Q: What does HSE06+D3(BJ) give for IrTeCl (P3m1)?
A: The unit cell volume is 66.60 Å³ and the number of atoms in the cell is 3.